According to r2SCAN meta-GGA, Ti2PTe (R3m) has an energy above hull of 102 meV/atom, a cohesive energy of 4.76 eV/atom, a states at Fermi level of 0.65 per eV per atom, an unenhanced Sommerfeld coefficient of 6.12 mJ/(mol K²), a density of 5.73 g/cm³ and a formation energy with spin-orbit coupling of -1.005 eV/atom.
At the r2SCAN meta-GGA level, Ta2NbIr (No. 40) shows an energy above hull of 0.0 meV/atom, a cohesive energy of 7.89 eV/atom, a states at Fermi level of 0.37 per eV per atom, an unenhanced Sommerfeld coefficient of 3.44 mJ/(mol K²), a density of 15.79 g/cm³ and a formation energy with spin-orbit coupling of -0.547 eV/atom.
At the r2SCAN meta-GGA level, NiAs-type AlAs (No. 194) shows an energy above hull of 318 meV/atom, a cohesive energy of 3.54 eV/atom, a states at Fermi level of 0.14 per eV per atom, an unenhanced Sommerfeld coefficient of 0.66 mJ/(mol K²) and a density of 4.68 g/cm³. Experiment gives AlAs (F-43m) a cohesive energy of 3.78 eV per atom (bulk 3D crystal). Experiment gives AlAs (zincblende, F-43m) a density of 3.76 g/cm³.
At the r2SCAN+rVV10 level, La4SnSbTe2 (No. 10) shows an energy above hull of 2 meV/atom, a cohesive energy of 5.11 eV/atom, a states at Fermi level of 0.30 per eV per atom, an unenhanced Sommerfeld coefficient of 5.68 mJ/(mol K²), a density of 6.30 g/cm³ and a formation energy with spin-orbit coupling of -1.587 eV/atom.
According to r2SCAN meta-GGA, Zn5Ga2Al12 (No. 71) has an energy above hull of 72 meV/atom, a cohesive energy of 2.88 eV/atom, a states at Fermi level of 0.35 per eV per atom, an unenhanced Sommerfeld coefficient of 15.6 mJ/(mol K²) and a density of 4.24 g/cm³.
According to r2SCAN meta-GGA, SrCrIrP2 (No. 119) has an energy above hull of 0.0 meV/atom, a cohesive energy of 4.76 eV/atom, a states at Fermi level of 0.34 per eV per atom, an unenhanced Sommerfeld coefficient of 4.05 mJ/(mol K²), a density of 7.04 g/cm³ and a formation energy with spin-orbit coupling of -0.918 eV/atom.
According to r2SCAN meta-GGA, Zr5Ru4Rh (No. 123) has an energy above hull of 16 meV/atom, a cohesive energy of 6.64 eV/atom, a states at Fermi level of 0.37 per eV per atom, an unenhanced Sommerfeld coefficient of 8.6 mJ/(mol K²) and a density of 9.21 g/cm³.
At the r2SCAN meta-GGA level, Au8Zn (No. 139) shows an energy above hull of 8 meV/atom, a cohesive energy of 3.26 eV/atom, a states at Fermi level of 0.31 per eV per atom, an unenhanced Sommerfeld coefficient of 6.57 mJ/(mol K²), a density of 17.64 g/cm³ and a formation energy with spin-orbit coupling of -0.061 eV/atom.
At the r2SCAN meta-GGA level, Ti2Pd8P (Immm) shows an energy above hull of 41 meV/atom, a cohesive energy of 4.73 eV/atom, a states at Fermi level of 0.31 per eV per atom, an unenhanced Sommerfeld coefficient of 7.9 mJ/(mol K²) and a density of 9.85 g/cm³.
At the r2SCAN meta-GGA level, Sc3Pd4 (No. 148) shows an energy above hull of 0.0 meV/atom, a cohesive energy of 4.99 eV/atom, a states at Fermi level of 0.48 per eV per atom, an unenhanced Sommerfeld coefficient of 7.98 mJ/(mol K²) and a density of 7.63 g/cm³.
According to r2SCAN meta-GGA, CoNi9Ga2 (P4/mmm) has an energy above hull of 5 meV/atom, a cohesive energy of 4.54 eV/atom, a states at Fermi level of 0.61 per eV per atom, an unenhanced Sommerfeld coefficient of 17.2 mJ/(mol K²) and a density of 9.20 g/cm³.
At the r2SCAN meta-GGA level, Fe5Ni2Ir (I4/mmm) shows an energy above hull of 64 meV/atom, a cohesive energy of 5.04 eV/atom, a states at Fermi level of 0.77 per eV per atom, an unenhanced Sommerfeld coefficient of 14.48 mJ/(mol K²), a density of 10.04 g/cm³ and a formation energy with spin-orbit coupling of -0.069 eV/atom.
At the r2SCAN meta-GGA level, TmAuAl (No. 62) (remark: 4f levels left out) shows an energy above hull of 5 meV/atom, a states at Fermi level of 0.47 per eV per atom, an unenhanced Sommerfeld coefficient of 3.33 mJ/(mol K²), a density of 10.89 g/cm³ and a formation energy with spin-orbit coupling of -0.894 eV/atom.
According to r2SCAN meta-GGA, Pd7Cu2 (No. 12) has an energy above hull of 6 meV/atom, a cohesive energy of 4.10 eV/atom, a states at Fermi level of 1.14 per eV per atom, an unenhanced Sommerfeld coefficient of 24.12 mJ/(mol K²) and a density of 11.31 g/cm³.
According to r2SCAN meta-GGA, Ba9Ge3N2 (No. 164) has an energy above hull of 56 meV/atom, a cohesive energy of 3.41 eV/atom, a states at Fermi level of 0.18 per eV per atom, an unenhanced Sommerfeld coefficient of 5.9 mJ/(mol K²) and a density of 5.17 g/cm³.
At the r2SCAN meta-GGA level, ScPtSn (No. 190) shows an energy above hull of 28 meV/atom, a cohesive energy of 5.40 eV/atom, a states at Fermi level of 0.43 per eV per atom, an unenhanced Sommerfeld coefficient of 3.06 mJ/(mol K²), a density of 10.21 g/cm³ and a formation energy with spin-orbit coupling of -1.068 eV/atom.
At the r2SCAN meta-GGA level, Hf4CuSi (No. 124) shows an energy above hull of 56 meV/atom, a cohesive energy of 6.08 eV/atom, a states at Fermi level of 1.06 per eV per atom, an unenhanced Sommerfeld coefficient of 14.94 mJ/(mol K²), a density of 12.04 g/cm³ and a formation energy with spin-orbit coupling of -0.419 eV/atom.
At the r2SCAN+rVV10 level, La4GeTe3 (No. 139) shows an energy above hull of 23 meV/atom, a cohesive energy of 5.25 eV/atom, a states at Fermi level of 0.44 per eV per atom, an unenhanced Sommerfeld coefficient of 8.24 mJ/(mol K²), a density of 6.34 g/cm³ and a formation energy with spin-orbit coupling of -1.684 eV/atom.
According to r2SCAN+rVV10, MnRhSb6 (No. 12) has an energy above hull of 42 meV/atom, a cohesive energy of 3.49 eV/atom, a states at Fermi level of 0.31 per eV per atom, an unenhanced Sommerfeld coefficient of 5.76 mJ/(mol K²), a density of 7.19 g/cm³ and a formation energy with spin-orbit coupling of -0.233 eV/atom.
At the r2SCAN meta-GGA level, Ba2Sr3Pd2 (No. 12) shows an energy above hull of 33 meV/atom, a cohesive energy of 2.90 eV/atom, a states at Fermi level of 0.56 per eV per atom, an unenhanced Sommerfeld coefficient of 9.17 mJ/(mol K²) and a density of 4.39 g/cm³.
According to r2SCAN meta-GGA, CaMg3In2 (No. 12) has an energy above hull of 31 meV/atom, a cohesive energy of 2.27 eV/atom, a states at Fermi level of 0.36 per eV per atom, an unenhanced Sommerfeld coefficient of 5.16 mJ/(mol K²) and a density of 3.77 g/cm³.
At the r2SCAN+U level, Ac4Ni3FeO12 (No. 2) shows an energy above hull of 0.0 meV/atom, a states at Fermi level of 0.12 per eV per atom, an unenhanced Sommerfeld coefficient of 5.6 mJ/(mol K²), a density of 9.15 g/cm³ and a formation energy with spin-orbit coupling of -2.570 eV/atom.
According to r2SCAN meta-GGA, Sc4Mo2C3S3 (No. 15) has an energy above hull of 70 meV/atom, a cohesive energy of 6.16 eV/atom, a states at Fermi level of 0.08 per eV per atom, an unenhanced Sommerfeld coefficient of 2.3 mJ/(mol K²) and a density of 4.95 g/cm³.
According to r2SCAN+rVV10, Ti2Te3 (P-31c) has an energy above hull of 4 meV/atom, a cohesive energy of 4.34 eV/atom, a states at Fermi level of 0.46 per eV per atom, an unenhanced Sommerfeld coefficient of 5.45 mJ/(mol K²), a density of 6.32 g/cm³ and a formation energy with spin-orbit coupling of -0.860 eV/atom.